| crystal | symmetry | case | functional | lowest optical phonon at the zone centre (negative if imaginary) [cm⁻¹] |
|---|---|---|---|---|
| HfTeH2 | R-3m | on the lattice of HfSeH2 | rVV10 | 48.55 |